Calculated properties

1. In2Ba [P6/mmm, No. 191]: DFT-LDA volume of the conventional unit cell (3 atoms) 99.78 Å³
2. Mg4RbAs3 [P4/mmm, No. 123]: HSE unit cell volume 209.8 Å³, number of atoms in the cell 8
3. niobium pentoxide [P2/m, No. 10]: r²SCAN cell volume V (Z = 1) 96.64 Å³, volume per atom 13.81 Å³
4. Ti5SiMo2Ru4 [I4/mmm, No. 139]: r²SCAN unit-cell volume 346.8 Å³, number of atoms in the cell 24
5. manganese [Im-3m, No. 229]: GGA-PBE (remark: not the ground state) conventional cell volume (2 atoms) 22.00 Å³, volume per atom 11.00 Å³
6. K2SrCdSb2 [Pmc21]: r2SCAN+rVV10 volume of the unit cell (12 atoms) 397.4 Å³
7. potassium hexabromohafnate [Fm-3m, No. 225]: r2SCAN+rVV10 unit-cell volume 1149 Å³, number of atoms in the cell 36
8. MgRb2Cl4 [I4/mmm, No. 139]: r²SCAN cell volume V 404.5 Å³, number of formula units Z 2, volume per atom 28.90 Å³
9. GaZnIr2 [Fm-3m, No. 225]: GGA-PBEsol volume of the conventional unit cell 215.9 Å³, number of formula units Z 4
10. HfZrBa2O6 [P4/mmm, No. 123]: GGA-PBEsol unit cell volume 144.4 Å³, number of formula units Z 1
11. Co2Hf [Fd-3m, No. 227]: GGA-PBEsol volume of the unit cell (24 atoms) 308.8 Å³
12. Sr2CoNbO6 [Fm-3m]: r²SCAN volume of the unit cell 469.1 Å³, number of atoms in the cell 40, volume per atom 11.73 Å³
13. Al2AsSb [R3m, No. 160]: PBE+D3 unit-cell volume (hexagonal axes) 317.4 Å³, number of formula units Z 3, volume per atom 26.45 Å³
14. schiavinatoite (BNbO4): r²SCAN unit cell volume (Z = 4) 213.0 Å³
15. GaAu5P [P4/mmm, No. 123]: HSEsol unit cell volume 120.7 Å³, number of formula units Z 1
16. TiZrSr2O6 [Pmm2, No. 25]: rigid-ion Morse (force field) (remark: doubtful) conventional cell volume 133.2 Å³, number of formula units Z 1, volume per atom 13.32 Å³